Calculations on HgZn2Se3 (space group Cc) with r2SCAN+rVV10 and r2SCAN yield a largest shear thickness coupling k2 of 1.3 %, a largest clamped film e31f of 0.23 C/m² and a largest harvesting figure of 0.48 GPa.

Calculations on BiCrSnO6 (space group P4_2nm) with r2SCAN+U and HSE06 yield a largest shear thickness coupling k2 of 0.0 %, a largest clamped film e31f of 0.09 C/m² and a largest harvesting figure of 0.09 GPa.